When Sc4As3N (Pm-3m, No. 221) is calculated with DFT-r2SCAN, the unit cell volume (8 atoms) is 148.2 Å³.